r²SCAN gives ScTi₃N₄ (C2/m, #12) a unit cell volume of 158.9 Å³ and a number of atoms in the cell of 16.
AM05 predicts that Pd₂NiTe₆ (P3̄1m, #162) has a unit cell volume of 213.3 Å³ and a number of formula units Z of 1.
PET-OMAD-S (machine-learned potential) predicts that Y₂VAsO₈ (I4̄m2, #119) has a unit cell volume of 316.0 Å³, a number of formula units Z of 2 and a volume per atom of 13.17 Å³.
r²SCAN gives Fe₆CoGe (R3̄m, #166) a unit cell volume (hexagonal axes, Z = 3) of 283.7 Å³.
PET-OMAD-S (machine-learned potential) predicts that SrAu₂Ga (R3̄m, #166) has a unit cell volume (hexagonal axes) of 276.4 Å³, a number of atoms in the cell of 12 and a volume per atom of 23.03 Å³.
MACE-MPA-0 (machine-learned potential) gives Ru₅RhPt₂ (P3m1, #156) a unit cell volume of 114.8 Å³ and a number of atoms in the cell of 8.
r²SCAN predicts that CuZr (Pm-3m) has a unit cell volume (2 atoms) of 34.48 Å³.
GGA-PBEsol gives CdZnSe₂ (P3m1, #156) a unit cell volume of 202.0 Å³ and a number of formula units Z of 2.
SCAN gives RbCsSe (P4/nmm, #129) a unit cell volume (Z = 2) of 256.5 Å³.
GFN1-xTB (tight binding) gives TiSe₂ (Pbcn, #60) (remark: doubtful: it relaxed to a cell whose proportions differ from the given one's by over 8%) a unit cell volume (Z = 4) of 239.1 Å³.
r²SCAN gives Hf4RhCu (Cmmm) a unit cell volume (Z = 2) of 221.5 Å³.
r²SCAN gives LiMn2Si (Fm-3m) a unit cell volume of 203.8 Å³ and a number of atoms in the cell of 16.
r2SCAN+rVV10 gives CsTlCaBr₆ (P312, #149) a unit cell volume (9 atoms) of 363.2 Å³.
r2SCAN+rVV10 gives Ti₈FeCo₃In₄ (P1, #1) a unit cell volume of 263.6 Å³ and a number of formula units Z of 1.
GGA-PBEsol gives ScAl₃N₄ (Cm, #8) a unit cell volume of 181.4 Å³ and a number of atoms in the cell of 16.
HSEsol+SOC gives TiMoNi₂Zn₂ (P3̄m1, #164) a unit cell volume of 75.69 Å³ and a number of atoms in the cell of 6.
r²SCAN gives InSb (Pmna, #53) a unit cell volume (16 atoms) of 450.6 Å³ and a volume per atom of 28.16 Å³.
PET-MAD-S 1.6 (machine-learned potential) predicts that Tl₂HfBr₆ (C2/m, #12) has a unit cell volume (Z = 2) of 594.9 Å³.
rev-vdW-DF2 predicts that graphite (C) (P6₃/mmc, #194) has a unit cell volume of 34.83 Å³, a number of atoms in the cell of 4 and a volume per atom of 8.708 Å³.
MACE-MPA-0 (machine-learned potential) gives CuHg₂BSe₄ (I4̄, #82) a unit cell volume (Z = 2) of 374.9 Å³.
r2SCAN+rVV10 gives BiCuInSe4 (P21/m) a unit cell volume of 375.1 Å³ and a number of atoms in the cell of 14.
r2SCAN0 gives K2Al2Sb2O7 (P-3m1) a unit cell volume of 219.3 Å³ and a number of formula units Z of 1.
r2SCAN+U gives Fe₂PdO₆ (P312, #149) a unit cell volume of 89.91 Å³, a number of atoms in the cell of 9 and a volume per atom of 9.990 Å³.
r2SCAN+D4 predicts that O₃N₂H₆S (R3, #146) has a unit cell volume (hexagonal axes, 36 atoms) of 360.7 Å³ and a volume per atom of 10.02 Å³.